With r²SCAN, we obtain for tetragonal Ca5MgAg4 in P4/mmm a colour CIELAB (L*) of 82, a colour CIELAB (a*) of 6, a colour CIELAB (b*) of 2 and a colour CIELAB (C*) of 6.

With r²SCAN, we obtain for orthorhombic MoB an energy of formation of -0.51 eV per atom. Measurements on MoB (phase not stated) find a formation enthalpy of -21 kcal/mol (298 K).

Calculations on ZrCuSiAs-type LaZnAsO in P4/nmm with Boltzmann equation in r2SCAN yield a share of the lattice thermal conductivity that is tunnelling between modes at 300 K by the Boltzmann equation in r2SCAN of 2.51 %, a ratio of the best direction's lattice thermal conductivity to the worst's at 300 K by the Boltzmann equation in r2SCAN of 2.45, a lattice thermal conductivity in its worst direction at 300 K by the Boltzmann equation in r2SCAN of 3.12 W/(m K), a mean width of the phonons, as a share of their frequency, at 300 K by the Boltzmann equation in r2SCAN of 1.96 % and a mean lattice thermal conductivity in r2SCAN at 300 K of 6.1 W/(m K).

Calculations on the (100) surface plane of tetragonal AgAlSnTe4 in I-4 with r2SCAN+rVV10 yield a surface energy of 0.47 J/m².

Calculations on monoclinic UCo2Ge2 in C2/m with r²SCAN yield a calculated band gap with spin-orbit coupling of 0.00 eV. As measured, UCo2Ge2 (HT modification, P4/nmm) has a band gap of 0 eV (a metal, no gap).

With HSE06, we obtain for Bi3InS6 in R3m a calculated band gap of 1.46 eV.

With r2SCAN with HSE06 band edges, we obtain for an O-site vacancy (V(O)) in cubic Sr6SnO8 in Fm-3m (24e site, x = 0.21, y = 0, z = 0, in the growth limit that most favours the defect) (remark: further charges may be stable) a formation energy with Fermi level at valence band top (charge +2) of -3.62 eV, a formation energy with Fermi level at valence band top (charge +1) of -1.14 eV and a formation energy with Fermi level at valence band top (charge 0) of 1.73 eV.

Calculations on YSc2Ru3 in P4/mmm with r²SCAN yield a shear modulus of 53.0 GPa, a Young's modulus of 141 GPa, a Poisson ratio of 0.33, a density of 7.71 g/cm³, a hydrostatic bulk modulus of 139 GPa and a universal anisotropy index of 0.62.

Calculations on C on N's site in Sr7GeN6 in Pbcn (site 8d at 0.04 0.4 0.36, in equilibrium with the phases into which the crystal would decompose) with r2SCAN with HSE06 band edges yield a formation energy with Fermi level in mid gap of 3.83 eV.

Calculations on tetragonal Co4Al3SiGe4 in I-42m with PBEsol yield an energy of formation of -0.31 eV per atom.

With r²SCAN, we obtain for ZrPdSn in F-43m a calculated band gap of 0.56 eV.

Calculations on YPt3(111) on top of SrCl2(111) with r2SCAN+rVV10 yield a shortest distance across of 2.53 Å and an interface dipole of 0.59 eV.